DFT results

europium titanate (EuTiO3) (space group I4/mcm, no. 140) was studied in PBE+U, where its total spin moment equals 0.00 μB per formula unit.
Ti2ZrO6 (space group C2/m, no. 12) was studied in hybrid DFT (HSE06), where its total magnetic moment equals 0.00 μB per formula unit.
alpha-molybdenum disilicide was studied in DFT (r2SCAN), where its magnetic moment per formula unit equals 0.00 μB.
Within hybrid DFT (HSE06), Al3CuTi2 (space group P63/mmc, no. 194) is found to have a total spin moment of 1.86 μB per formula unit.
Within DFT (PBEsol), La3BN (space group Cmcm, no. 63) is found to have a total spin moment per formula unit of 0.00 μB.
Within DFT (PBEsol), SrRa2TeO6 (space group I4/m, no. 87) is found to have a magnetic moment of 0.00 μB per formula unit.
Within DFT (r2SCAN), Ir3Te5Se (space group R3, no. 146) is found to have a total spin moment of 0.00 μB per formula unit.
Within DFT (r2SCAN), CoFeCr10 (space group I4/mmm, no. 139) (remark: doubtful; another spin order may be lower) is found to have a net magnetic moment of 5.20 μB per formula unit.
Within hybrid DFT (HSE06), Y4BaSi5O17 (space group P21/m, no. 11) is found to have a magnetic moment per formula unit of 0.00 μB.
Within HSE06+D3, HfFe2Se4 (space group C2/c, no. 15) is found to have a net moment of 0.00 μB per formula unit.
Within DFT (r2SCAN), SmNaSe2 (space group R-3m, no. 166) (remark: 4f moments left out) is found to have a net magnetic moment per formula unit of 0.00 μB.
Within DFT (r2SCAN), LuCuTe2 (space group P3m1) is found to have a magnetic moment of 0.00 μB/formula unit.
Ba2FeTaO6 (space group Cmmm) was studied in r2SCAN+U, where its total spin moment per formula unit equals 0.00 μB.
Within DFT (LDA), Fe5Si3 (space group P63/mcm, no. 193) (remark: other calculations of this phase find no net moment) is found to have a net magnetic moment of 6.90 μB/formula unit.
Within DFT (r2SCAN), CaSrN (space group R3m, no. 160) is found to have a net magnetic moment of 0.00 μB/formula unit.
Within DFT (r2SCAN), BeZnTe2 (space group P-4m2, no. 115) is found to have a magnetic moment of 0.00 μB per formula unit.